Computed values

rhombohedral SnGeO₃ (R3̄) was studied in G₀W₀@r²SCAN, where its calculated minimum direct gap minus fundamental gap from G0W0, excluding exciton binding equals 0.90 eV.
cubic AgPd₃ (Pm3̄m) was studied in LDA (remark: doubtful), where its alloy formation energy referenced to the Fm3̄m phases of silver and palladium equals -13.68 meV atom⁻¹.
Within r2SCAN, cubic Rh₂FeGa (Fm3̄m) is found to have a largest atom-resolved magnetic moment of 3.42 μB, a magnetisation μ0M of 0.97 T, an absolute DOS spin polarization at EF of 76 % and an energy of the lowest non-ferromagnetic order relative to the ferromagnetic state of 115 meV per magnetic atom.
orthorhombic KRuO₃ (Cmcm) was studied in r2SCAN, where its net spin moment equals 0.0 Bohr magnetons per atom.
Within rev-vdW-DF2, a two-dimensional structure of monoclinic Si₃C₅ (Cm) (2-layer stack) is found to have a cleavage energy Ecl of 0.5 J m-2.
MgZn2Se2Te (P3m1) was studied in PBEsol, where its direction-averaged hole mass mh (harmonic mean) equals 0.243 mₑ, its GH equals 19.94 GPa, its Hill Young's modulus EH equals 53.12 GPa, its single-crystal elastic constant C11 equals 86.72 GPa and its single-crystal elastic constant C12 equals 38.21 GPa.
rock salt ScC (Fm3̄m) was studied in r2SCAN, where its formation enthalpy equals -0.3 eV atom⁻¹.
Within r²SCAN, from the optical spectrum, BaTaO3 (Pm-3m) is found to have an intraband plasma energy ħω_p of 4.84 eV.
Within PBEsol+DMFT at 600 K with a fixed double counting, cubic ScTiCo₂ (Fm3̄m) (double counting: fixed, kelvin: 600) is found to have a relative DMFT spectral weight of the magnetic ions at the poorer gap edge (taken as 0 for no gap or a gap set by a wide band) of 0.0 %.
triclinic SiClF₂ (P1̄) (gap: HSE06, wavelength: 589, thickness: 500) was studied in an independent-particle absorption spectrum (r²SCAN, shifted to HSE06's gap), where its calculated absorption onset offset E_onset − Eg equals 0.02 eV, its n(589 nm) equals 1.66 and its birefringence (λ = 589 nm) equals 0.215.
Within r2SCAN, cubic NaBa₃N (Pm3̄m) is found to have an average volume per atom of 38 Å³ per atom.
Within PBEsol, rhombohedral HfSiC₂ (R3m) (+2% strain applied along the [0001] axis) (remark: doubtful) is found to have a me* of 0.63 mₑ.
Within r2SCAN, Ni3Pt (R-3m) is found to have an average volume per atom of 12 Å³ per atom.
α-Mg₃Sb₂ ((0001)-plane biaxial strain: +3%) was studied in PBEsol, where its lowest zone-center optical phonon frequency (negative if imaginary) equals 68.91 cm^-1.
orthorhombic SrZn₂ (Imma) was studied in PBEsol, where its logarithmically averaged phonon energy ħω_log equals 9.2 meV, its London penetration depth λL in the clean limit equals 64 nm, its intrinsic coherence length ξ0 equals 933 nm and its electron–phonon coupling constant times mean square phonon energy equals 59 meV².
Within r²SCAN+rVV10, tetragonal Rb₃Mg₂Cl₇ (I4/mmm) is found to have a D_calc of 2.87 g/cm3, a decomposition energy ΔEd (compound minus competing phases) of -1 meV atom⁻¹ and a crystal binding energy relative to isolated atoms of 3.59 eV atom⁻¹.
Within PBEsol, tetragonal SrC₂ (I4/mmm) (+2% [110] uniaxial strain, lateral dimensions fixed) is found to have an E_strained − E_unstrained of 1.896 meV atom⁻¹ and an axial stress under uniaxial loading (tensile positive) of 1.813 GPa.
orthorhombic CaHSeI (Pnma) was studied in G₀W₀@r²SCAN (with r²SCAN's spin-orbit coupling added), where its calculated spin-orbit-corrected G0W0 minimum direct gap equals 5.75 eV and its calculated ΔEg (direct minus fundamental, SOC-corrected G0W0) equals 0.00 eV.
hexagonal LaNi₃Al₆ (P6/mmm) (without spin polarization) was studied in r2SCAN, where its D_calc equals 5.10 g/cm3, its crystal binding energy relative to isolated atoms equals 4.35 eV atom⁻¹ and its total DOS at the Fermi energy equals 0.515 per eV per atom.
Within r²SCAN+D3(BJ), NaGe2 (P-3m1) is found to have a formation enthalpy of -0.1 eV atom⁻¹.
cubic MnFeCo₂ (Fm3̄m) was studied in r2SCAN, where its D_calc equals 8.26 g/cm3, its crystal binding energy relative to isolated atoms equals 4.54 eV atom⁻¹ and its total DOS at the Fermi energy equals 0.39 per eV per atom.
BiInTe3 (R3m) was studied in r²SCAN+rVV10, where its D_calc equals 6.41 g/cm3, its decomposition energy ΔEd (compound minus competing phases) equals 29 meV atom⁻¹ and its crystal binding energy relative to isolated atoms equals 2.85 eV atom⁻¹.
Zn2SeCl2 (C2) was studied in r²SCAN+rVV10, where its hole effective mass in the heaviest direction equals 4.50 mₑ, its vertical energy spacing from the valence band edge to the next band below equals 0.00 eV, its smallest vertical gap to the next band up among states near the conduction band edge equals 1.18 eV, its minimum energy spacing between the highest and second-highest valence bands near the band edge equals 0.00 eV, its energy of the lowest opposite-spin conduction state above the conduction band minimum equals 0.00 eV and its splitting between the spin-up and spin-down valence band maxima equals 0.00 eV.
monoclinic LiBe₂(BO₃)F₂ (C2) was studied in r2SCAN, where its D_calc equals 1.96 g/cm3, its decomposition energy ΔEd (compound minus competing phases) equals 87 meV atom⁻¹ and its crystal binding energy relative to isolated atoms equals 5.81 eV atom⁻¹.